Simulation summary

## LaO9Ta3 (Pnma)
HSE results
calculated bandgap energy: 4.33 eV
measured: LaO9Ta3 (perovskite): band gap = 3.87 eV